Calculations on AgAuBi2Sr2 (Cm, #8) with PBEsol yield a unit cell volume of 679.7 Å³ and a number of atoms in the cell of 24.
Calculations on ordered Cd0.2Hg0.8S0.2Se0.8 (I-4m2, #119) with r2SCAN yield a unit cell volume of 573.6 Å³, a number of atoms in the cell of 20 and a volume per atom of 28.68 Å³.